Within r²SCAN+rVV10, hexagonal Cr<sub>2</sub>AlC(0001)/cubic ZrO<sub>2</sub>(111) is found to have a shortest interatomic distance across the interface of 1.99 Å and a dipole-induced potential shift at the interface of 0.75 eV.
Within r²SCAN+rVV10, Pbam Ti9Se2(010) on Pnma Zr3N4(100) is found to have a shortest interatomic distance across the interface of 1.92 Å and a dipole-induced potential shift at the interface of 0.49 eV.
C15 ZrW<sub>2</sub>(111)/monoclinic MnPS<sub>3</sub>(001) was studied in r²SCAN+rVV10, where its shortest interatomic distance across the interface equals 2.35 Å and its dipole-induced potential shift at the interface equals -1.36 eV.
Within r²SCAN+rVV10, Fm-3m Au(111) on P63/mmc BaAgSb(0001) is found to have a shortest interatomic distance across the interface of 3.18 Å and a dipole-induced potential shift at the interface of 3.85 eV.
Within r²SCAN+rVV10, cubic FeRh(110)/cubic IrP<sub>3</sub>(110) is found to have a shortest interatomic distance across the interface of 2.27 Å and a dipole-induced potential shift at the interface of 0.58 eV.
Within r²SCAN+rVV10, trigonal Ta<sub>2</sub>C(01-11)/perovskite YScO<sub>3</sub>(001) is found to have a shortest interatomic distance across the interface of 1.98 Å and a dipole-induced potential shift at the interface of 1.69 eV.
Within r²SCAN+rVV10, I41md NbAs(001) on Im-3m Nb(110) is found to have a shortest interatomic distance across the interface of 2.57 Å.
Within r²SCAN+rVV10, fcc Co(100)/α-B<sub>6</sub>O(01-12) is found to have a shortest interatomic distance across the interface of 1.98 Å and a dipole-induced potential shift at the interface of -0.27 eV.
Within r²SCAN+rVV10, orthorhombic Pd<sub>2</sub>B(101)/rhombohedral CaPdF<sub>6</sub>(01-12) is found to have a shortest interatomic distance across the interface of 1.35 Å and a dipole-induced potential shift at the interface of -1.86 eV.
Within r²SCAN+rVV10, P4/mmm MnGa(001) on F-43m ZnTe(100) is found to have a shortest interatomic distance across the interface of 2.59 Å.
Within r²SCAN+rVV10, SiO<sub>2</sub>(110) (I-42d)/monoclinic ZrS<sub>3</sub>(001) is found to have a shortest interatomic distance across the interface of 2.24 Å.
Within r²SCAN+rVV10, cubic Co<sub>2</sub>MnSi(110)/cubic ZnS(110) is found to have a shortest interatomic distance across the interface of 2.25 Å and a dipole-induced potential shift at the interface of 0.894 eV.
fcc Cu(111)/hexagonal Si<sub>3</sub>N<sub>4</sub>(0001) was studied in r²SCAN+rVV10, where its shortest interatomic distance across the interface equals 2.00 Å and its dipole-induced potential shift at the interface equals -0.36 eV.
fcc Pb(111)/enargite Cu<sub>3</sub>AsS<sub>4</sub>(010) was studied in r²SCAN+rVV10, where its shortest interatomic distance across the interface equals 2.71 Å and its dipole-induced potential shift at the interface equals -1.27 eV.
Within r²SCAN+rVV10, cubic BaMoO<sub>3</sub>(111)/orthorhombic MgGeN<sub>2</sub>(010) is found to have a shortest interatomic distance across the interface of 1.82 Å and a dipole-induced potential shift at the interface of -0.0336 eV.
orthorhombic PbZrO<sub>3</sub>(001)/tetragonal AgLaOS(001) was studied in r²SCAN+rVV10, where its shortest interatomic distance across the interface equals 2.28 Å.
P-6m2 LiPd(0001) on Cmce KO(111), fit 2 was studied in r²SCAN+rVV10, where its shortest interatomic distance across the interface equals 3.08 Å and its dipole-induced potential shift at the interface equals 3.08 eV.
Within r²SCAN+rVV10, SiO<sub>2</sub>(110) (I-42d)/cubic BaS(100) is found to have a shortest interatomic distance across the interface of 2.09 Å.
Within r²SCAN+rVV10, Fd-3m MgAl2O4(100) on Fm-3m BaO(100) is found to have a shortest interatomic distance across the interface of 1.79 Å.
fcc Pd(110)/cubic GaN(110) was studied in r²SCAN+rVV10, where its shortest interatomic distance across the interface equals 2.15 Å and its dipole-induced potential shift at the interface equals -0.06 eV.
P-3m1 Ta2C(0001) on Cmcm KCuO2(110) was studied in r²SCAN+rVV10, where its shortest interatomic distance across the interface equals 2.09 Å and its dipole-induced potential shift at the interface equals 2.37 eV.
L12 CuAu<sub>3</sub>(100)/cubic SrTiO<sub>3</sub>(100) was studied in r²SCAN+rVV10, where its shortest interatomic distance across the interface equals 2.11 Å and its dipole-induced potential shift at the interface equals 0.941 eV.
α-Pa(110)/hexagonal LiO(0001) was studied in r²SCAN+rVV10, where its shortest interatomic distance across the interface equals 2.15 Å and its dipole-induced potential shift at the interface equals 0.47 eV.
Within r²SCAN+rVV10, hexagonal Mo<sub>2</sub>GaC(0001)/cuprite Cu<sub>2</sub>O(111) is found to have a shortest interatomic distance across the interface of 2.03 Å and a dipole-induced potential shift at the interface of 0.30 eV.